First-principles data

Q: What does DFT (r2SCAN) give for GaAlTeO₆ [P4₂nm, tetragonal] (remark: signs depend on the cell's orientation)?
A: The r33^ion is 0.06 pm/V, the r13^ion is -0.10 pm/V and the r51^ion is -0.07 pm/V.

Q: What does r2SCAN and r2SCAN+rVV10 give for MgCd₇Te₈ [F4̄3m, cubic] (remark: signs depend on the cell's orientation)?
A: The r41^ion is -0.70 pm/V.

Q: What does r2SCAN and r2SCAN+rVV10 give for Cs2Te3 [Cmc21] (remark: signs depend on the cell's orientation)?
A: The r33^ion is 13.9 pm/V, the r51^ion is 9.93 pm/V, the r13^ion is 11.6 pm/V, the r42^ion is 1.89 pm/V and the r23^ion is 0.43 pm/V.

Q: What does DFT (r2SCAN) give for Pr₄NS₃Cl₃ [P6₃mc, hexagonal] (remark: signs depend on the cell's orientation)?
A: The r33^ion is -2.71 pm/V, the r13^ion is 0.36 pm/V and the r51^ion is -0.15 pm/V.

Q: What does DFT (r2SCAN) give for Nd(HCO2)3 [R3m] (remark: signs depend on the cell's orientation)?
A: The r22^ion is -1.55 pm/V, the r51^ion is -1.82 pm/V, the r33^ion is 0.80 pm/V and the r13^ion is -0.75 pm/V.

Task: estimate the r2SCAN and r2SCAN+rVV10 result for AgIn5Te8 [P-42m] (remark: signs depend on the cell's orientation).
Answer: r41^ion 0.96 pm/V and r63^ion 0.44 pm/V

Q: What does DFT (r2SCAN) give for ZrAuIn [F4̄3m, cubic] (remark: signs depend on the cell's orientation)?
A: The r41^ion is -0.28 pm/V.

Task: estimate the r2SCAN and r2SCAN+rVV10 result for Ba₄PdP₂ [I4̄2d, tetragonal] (remark: signs depend on the cell's orientation).
Answer: r63^ion -0.70 pm/V and r41^ion 0.59 pm/V